Computed values

Within r²SCAN+rVV10, hexagonal molybdenum ditelluride (+1% uniaxial strain along [11-20]) is found to have a lowest q = 0 optical phonon frequency ν<sub>opt</sub> (minus sign if imaginary) of 23.31 cm-1.